* α-FeO<sub>4</sub>S, element: Fe: PBEsol+U+V (U and V by linear response) largest moment of an atom by PBEsol+U+V 3.44 μB
* BMnO<sub>3</sub> (space group R-3, No. 148), element: Mn: PBEsol+U+V (U and V by linear response) largest moment of an atom by PBEsol+U+V 4.27 μB
* FeCrVO7 (space group R3), element: Fe: PBEsol+U+V (U and V by linear response) largest moment of an atom by PBEsol+U+V 3.89 μB
* grattarolaite (Fe<sub>3</sub>O<sub>7</sub>P) (space group R3m, No. 160), element: Fe: PBEsol+U+V (U and V by linear response) largest moment of an atom by PBEsol+U+V 3.76 μB